First-principles data

magnesium zirconium trioxide (R-3) / r2SCAN shifted to the HSE06 gap / ordinary refractive index at 589 nm 1.99 / n (E ∥ c, λ = 589 nm) 1.88
Ag2NaTe2Tl (P-3m1) / r2SCAN+rVV10 shifted to the HSE06 gap / ordinary refractive index at 589 nm 3.56 / n (E ∥ c, λ = 589 nm) 3.30
C20H18N4O15P2V4 (P-1) / r2SCAN+rVV10 shifted to the HSE06 gap / index of refraction at 38° to the b-axis for a wavelength of 589 nm 1.80 / refractive index n for 589 nm light polarised at 33° to the c axis 1.95 / refractive index at 589 nm for light polarized at 48° to a 2.04
Cs3Er2I9 (P63/mmc) / r2SCAN+rVV10 shifted to the HSE06 gap / ordinary refractive index at 589 nm 2.03 / n (E ∥ c, λ = 589 nm) 2.02
LaLi3Pu2S6 (C2/m) / r2SCAN shifted to the HSE06 gap / n(589 nm, E ⊥ ab) 2.28 / refractive index n_a at 589 nm 2.52 / b-axis refractive index at 589 nm 2.56
Ag2SbBr5 (Cm) / r2SCAN+rVV10 shifted to the HSE06 gap / refractive index at 589 nm for light polarized at 11° to a 2.12 / b-axis refractive index at 589 nm 2.20 / refractive index n for 589 nm light polarised at 40° to the c axis 2.27
Ce3Na3S8Th (R-3m) / r2SCAN+rVV10 shifted to the HSE06 gap / ordinary refractive index at 589 nm 2.19 / n (E ∥ c, λ = 589 nm) 2.03
Cs2NaGaF6 (R-3m) / r2SCAN shifted to the HSE06 gap / ordinary refractive index at 589 nm 1.50 / n (E ∥ c, λ = 589 nm) 1.49
GdKO8S2 (P-1) / r2SCAN shifted to the HSE06 gap / index of refraction at 24° to the b-axis for a wavelength of 589 nm 1.59 / refractive index at 589 nm for light polarized at 46° to a 1.60 / refractive index at 589 nm for light polarized at 47° to a 1.61
Ba2CaO6U (P2_1/c) / r2SCAN shifted to the HSE06 gap / b-axis refractive index at 589 nm 1.98 / refractive index n for 589 nm light polarised at 46° to the c axis 1.98 / refractive index at 589 nm for light polarized at 10° to a 2.00
BaCl8Ge2Mn (P-1) / r2SCAN+U+rVV10 shifted to the HSE06 gap / refractive index n for 589 nm light polarised at 7° to the c axis 1.94 / refractive index at 589 nm for light polarized at 31° to a 1.97 / index of refraction at 45° to the b-axis for a wavelength of 589 nm 2.01
AsGa2S4 (P4/nnc) / r2SCAN shifted to the HSE06 gap / ordinary refractive index at 589 nm 3.07 / n (E ∥ c, λ = 589 nm) 2.71